Simulation summary

NpLaSrO6 [P-31c, no. 163] by r2SCAN meta-GGA → volume of the conventional unit cell (18 atoms) 293.9 Å³, volume per atom 16.33 Å³